When the AlAs–InP heterointerface on In₀.₂₅Ga₀.₇₅As(001) is calculated with HSE06 with spin–orbit coupling, the conduction-band edge of InP above that of AlAs is -0.313 eV, the valence-band edge of AlAs above that of InP is -0.117 eV, the theoretical Eg(AlAs) is 1.84 eV and the theoretical Eg(InP) is 1.41 eV.
When the In₀.₃₁₂₅Ga₀.₆₈₇₅As₀.₇₅Sb₀.₂₅–Al₀.₅Ga₀.₅As₀.₂₅Sb₀.₇₅ heterointerface on InP(001) is calculated with HSE06 with spin–orbit coupling, the conduction-band edge of Al₀.₅Ga₀.₅As₀.₂₅Sb₀.₇₅ above that of In₀.₃₁₂₅Ga₀.₆₈₇₅As₀.₇₅Sb₀.₂₅ is 0.832 eV, the valence-band edge of In₀.₃₁₂₅Ga₀.₆₈₇₅As₀.₇₅Sb₀.₂₅ above that of Al₀.₅Ga₀.₅As₀.₂₅Sb₀.₇₅ is -0.142 eV, the theoretical Eg(In₀.₃₁₂₅Ga₀.₆₈₇₅As₀.₇₅Sb₀.₂₅) is 0.495 eV and the theoretical Eg(Al₀.₅Ga₀.₅As₀.₂₅Sb₀.₇₅) is 1.19 eV.
We ran HSE06 with spin–orbit coupling on the Hg₀.₂₅Zn₀.₇₅S₀.₈₁₂₅Te₀.₁₈₇₅–Zn₀.₆₂₅Mg₀.₃₇₅S₀.₄₃₇₅Se₀.₅₆₂₅ heterointerface on GaAs(001) and found that its conduction-band edge of Zn₀.₆₂₅Mg₀.₃₇₅S₀.₄₃₇₅Se₀.₅₆₂₅ above that of Hg₀.₂₅Zn₀.₇₅S₀.₈₁₂₅Te₀.₁₈₇₅ is 0.640 eV, its valence-band edge of Hg₀.₂₅Zn₀.₇₅S₀.₈₁₂₅Te₀.₁₈₇₅ above that of Zn₀.₆₂₅Mg₀.₃₇₅S₀.₄₃₇₅Se₀.₅₆₂₅ is 0.595 eV, its theoretical Eg(Hg₀.₂₅Zn₀.₇₅S₀.₈₁₂₅Te₀.₁₈₇₅) is 1.754 eV and its theoretical Eg(Zn₀.₆₂₅Mg₀.₃₇₅S₀.₄₃₇₅Se₀.₅₆₂₅) is 2.989 eV.
We ran a dielectric-dependent hybrid with spin–orbit coupling on LaAl0.25Sc0.75O3/K0.5Ag0.5NbO3 on LaAl0.25Sc0.75O3(001) (remark: this method failed a lab check: barrier for electrons) and found that its conduction-band edge of K₀.₅Ag₀.₅NbO₃ above that of LaAl₀.₂₅Sc₀.₇₅O₃ is -3.174 eV.
When the GaSb₀.₁₂₅As₀.₈₇₅–Ga₀.₄₃₇₅Al₀.₅₆₂₅As heterointerface on GaAs(001) is calculated with HSE06 with spin–orbit coupling, the conduction-band edge of Ga0.4375Al0.5625As above that of GaSb0.125As0.875 is 0.356 eV, the valence-band edge of GaSb0.125As0.875 above that of Ga0.4375Al0.5625As is 0.543 eV, the theoretical Eg(GaAs₀.₈₇₅Sb₀.₁₂₅) is 1.057 eV and the theoretical Eg(Al₀.₅₆₂₅Ga₀.₄₃₇₅As) is 1.956 eV.
When the In₀.₅Al₀.₁₈₇₅Ga₀.₃₁₂₅As–Al₀.₁₈₇₅In₀.₈₁₂₅P heterointerface on InP(001) is calculated with HSE06 with spin–orbit coupling, the conduction-band edge of Al0.1875In0.8125P above that of In0.5Al0.1875Ga0.3125As is 0.356 eV, the valence-band edge of In0.5Al0.1875Ga0.3125As above that of Al0.1875In0.8125P is 0.389 eV, the theoretical Eg(In₀.₅Al₀.₁₈₇₅Ga₀.₃₁₂₅As) is 0.931 eV and the theoretical Eg(In₀.₈₁₂₅Al₀.₁₈₇₅P) is 1.68 eV.
We ran a dielectric-dependent hybrid with spin–orbit coupling on the SrTi₀.₅Sn₀.₅O₃–SrHf₀.₇₅Zr₀.₂₅O₃ heterointerface on PbZr₀.₇₅Ti₀.₂₅O₃(001) (remark: this method failed a lab check: barrier for electrons) and found that its conduction-band edge of SrHf0.75Zr0.25O3 above that of SrTi0.5Sn0.5O3 is 1.072 eV.
We ran HSE06 with spin–orbit coupling on the Ga₀.₇₅Al₀.₂₅P–AlP heterointerface on AlP(110) and found that its conduction-band edge of AlP above that of Ga0.75Al0.25P is -0.448 eV, its valence-band edge of Ga0.75Al0.25P above that of AlP is 0.471 eV, its theoretical Eg(Al₀.₂₅Ga₀.₇₅P) is 2.227 eV and its theoretical Eg(AlP) is 2.250 eV.